Calculated properties

We ran r2SCAN meta-GGA on Ag2CdSiTeSe3 [Cm] and found that its ε_∞ (r2SCAN) is 7.74.

When CuIn₂PS₂ [I4̄m2] is calculated with r2SCAN meta-GGA, the ε_∞ (r2SCAN) is 10.10.

When Cu₂K₂Te₄Th [C2/m] is calculated with r2SCAN meta-GGA, the ε_∞ (r2SCAN) is 7.03.

We ran r2SCAN meta-GGA on C₂GeSi [Pmc2₁] and found that its ε_∞ (r2SCAN) is 7.11.